First-principles data

cubic Cs₄Ca₃InBr₁₂ (space group Im-3m) by r2SCAN+rVV10 => conduction-band effective mass 2.20 mₑ
Y10Si3Se7 (space group C2/m) by r²SCAN => G-modulus 51.0 GPa, E 125 GPa, Poisson coefficient 0.23, volumetric mass density 5.19 g/cm3, bulk modulus B 77.1 GPa, AU 0.75